First-principles data

| Formula | Space group | Case | Theory | Result |
|---|---|---|---|---|
| Sm-Rh compound SmRh | Pm-3m | - | PBEsol+DMFT | electronic heat capacity coefficient γ 3.862 mJ/(mol K²) |
| zirconium titanium nitride ZrTi$_{5}$N$_{6}$ | C2/m | - | PBEsol+DMFT at 600 K with a fixed double counting | magnetic ions' share of the states at the poorer edge of the gap by DMFT, taken as 0 if there is no gap or a wide band sets it 0.00 %; electronic heat capacity coefficient by DMFT 13.4 mJ/(mol K²) |
| barium copper scandium sulfide BaCuScS$_{3}$ | Cmcm | element: Ba | r2SCAN, harmonic | ratio of the lowest phonon gap's upper edge to its lower (1 if there is no gap) by r2SCAN 1; zero-point energy by r2SCAN 34.6 meV per atom; vibrational entropy at 298 K by r2SCAN 190.8 J/(mol K); mean frequency of Ba's vibrations by r2SCAN 86 cm⁻¹; mean force constant of Ba by r2SCAN 70 N/m; root-mean-square displacement of Ba along one axis at 0 K by r2SCAN 0.0402 Å |
| calcium platinum silicide CaPt$_{4}$Si$_{2}$ | P4$_{2}$/mnm | - | r²SCAN | energy above hull 50 meV/atom; cohesive energy 5.80 eV/atom; states at Fermi level 0.43 per eV per atom; unenhanced Sommerfeld coefficient 7.07 mJ/(mol K²); density 12.69 g/cm³; formation energy with spin-orbit coupling -0.896 eV/atom |
| Y-Co-Ru compound Y$_{2}$CoRu$_{3}$ | R-3m | - | r2SCAN+DMFT at 600 K with a fixed double counting | magnetic ions' share of the states at the poorer edge of the gap by DMFT, taken as 0 if there is no gap or a wide band sets it 0.00 %; electronic heat capacity coefficient by DMFT 17.34 mJ/(mol K²) |
| barium hafnium rhenium nitride Ba$_{2}$HfReN$_{5}$ | I4/mmm | - | PET-MAD, harmonic, on a structure that the potential relaxed and DFT didn't | ratio of the lowest phonon gap's upper edge to its lower (1 if there is no gap) by a learned potential 1.1; zero-point energy by a learned potential 59.9 meV per atom; vibrational entropy at 298 K by a learned potential 225.0 J/(mol K) |
| Ca-La-Co compound CaLaCo | P-3m1 | - | r²SCAN | energy above hull 20 meV/atom; cohesive energy 3.61 eV/atom; states at Fermi level 0.65 per eV per atom; unenhanced Sommerfeld coefficient 4.62 mJ/(mol K²); density 4.08 g/cm³ |
| lead zinc cobalt oxide Pb$_{2}$ZnCoO$_{6}$ | R3 | - | r2SCAN+U | energy above hull 58 meV/atom; states at Fermi level 0.03 per eV per atom; unenhanced Sommerfeld coefficient 0.8 mJ/(mol K²); density 8.64 g/cm³; formation energy with spin-orbit coupling -1.184 eV/atom |